Calculated properties

formula, space group, method, result
cubic Si3N4, -, LDA, conventional cell volume (Z = 8) 454.7 Å³
ErRhGa, Pnma, r2SCAN, cell volume (12 atoms) 220.0 Å³
C14 HfAl2, "P63/mmc, no. 194", r2SCAN, unit-cell volume (Z = 4) 205.0 Å³; volume per atom 17.08 Å³
RbIO3, "Pmn21, no. 31", PET-OMat-S (machine-learned potential), unit cell volume (10 atoms) 197.7 Å³
Rh2WO6, P42/mnm, HSE06, cell volume V 191.9 Å³; number of formula units Z 2
MgSn2SSe2, "P-3m1, no. 164", LDA, cell volume V (6 atoms) 137.9 Å³; volume per atom 22.98 Å³
Hg4ZnSeTe4, "R3m, no. 160", PBEsol, volume of the unit cell (hexagonal axes) 960.3 Å³; number of formula units Z 3; volume per atom 32.01 Å³
magnesium tin chloride (MgSnCl6), "P312, no. 149", PBEsol+D3, unit cell volume 179.3 Å³; number of formula units Z 1
barium calcium fluoride (BaCaF2), "R-3m, no. 166", SOGGA, "unit cell volume (hexagonal axes, 12 atoms) 305.1 Å³"
strontium barium hydride (SrBaH4), "P4/mmm, no. 123", PBEsol, cell volume 110.1 Å³; number of formula units Z 1; volume per atom 18.36 Å³
zirconium cobalt phosphide (Zr2Co12P7), "P-6, no. 174", r2SCAN, unit-cell volume (21 atoms) 239.8 Å³
Ag2HfSn, P4/mmm, r2SCAN, volume of the unit cell (Z = 1) 78.72 Å³